First-principles data

We ran DFT (PBEsol) on MgIn3 (I4/mmm) (on the lattice of TiIn3) and found that its lowest zone-centre optic mode frequency (negative when imaginary) is 72.07 cm⁻¹.
When Mn4Co8Al3Ge (R-3m) is calculated with r2SCAN meta-GGA, the ρλ product along the least favorable axis is 26.6 ×10⁻¹⁶ Ω m² and the spin polarization P of the electric current is 69 %.
We ran r2SCAN meta-GGA on AuAg (I41/amd) (started as Fddd) and found that its electronic DOS in a window of about ±0.2 eV centered on the Fermi energy is 0.249 states/eV per atom, its average electron speed at the Fermi level is 12.60 10⁵ m/s, its shear modulus (VRH average) is 28.96 GPa, its isotropic Young's modulus in the Voigt–Reuss–Hill (VRH) scheme is 80.78 GPa, its elastic stiffness constant C11 is 151.7 GPa and its elastic stiffness constant C12 is 111.9 GPa.
We ran r2SCAN meta-GGA on La3MgPd12 (P4/mmm) and found that its Re(ε) at 633 nm is 12 and its imaginary permittivity ε″ at 633 nm is 17.
We ran r2SCAN+U on VAs2O6 (P21) and found that its heat of formation is -1.73 eV per atom.
When Tl3Bi2TiTe6 (C2/m) is calculated with r2SCAN + spin-orbit coupling, the orbital magnetic moment of bismuth with spins along [0.45 0 1] is -0.014 μ_B, the orbital magnetic moment of titanium with spins along [0.45 0 1] is -0.050 μ_B, the orbital magnetic moment of bismuth with spins along [1 0 −0.12] is -0.004 μ_B and the orbital magnetic moment of titanium with spins along [1 0 −0.12] is -0.042 μ_B.
We ran r2SCAN meta-GGA on In2WO3 (R-3) and found that its heat of formation is -1.48 eV per atom.
When Ba2SrWO6 (Fm-3m) is calculated with BEEF-vdW, the lowest zone-centre optic mode frequency (negative when imaginary) is -137.4 cm⁻¹.
When Ba2YCu5S6 (C2/m) is calculated with r2SCAN meta-GGA (remark: without LO-TO splitting), the highest phonon wavenumber at q = 0 (without LO–TO splitting) is 381 cm⁻¹.
When the Ni8InSn2 (001) surface (Immm) (16.4 Å film) is calculated with DFT (PBEsol), the work function φ is 4.71 eV.
When C12H15NO6 (P21) is calculated with r2SCAN + spin-orbit coupling, the valence-band spin splitting is 0.00 meV and the spin-orbit-induced spin splitting in the conduction band is 0.00 meV.
We ran r2SCAN meta-GGA on La2Ta2O7F2 (C2/m) and found that its vibrational contribution to the free energy at 50 K is 59 meV per atom, its vibrational contribution to the free energy at 100 K is 57 meV per atom, its vibrational contribution to the free energy at 200 K is 46 meV per atom, its vibrational contribution to the free energy at 298 K is 27 meV per atom, its vibrational contribution to the free energy at 600 K is -69 meV per atom and its vibrational contribution to the free energy at 1000 K is -253 meV per atom.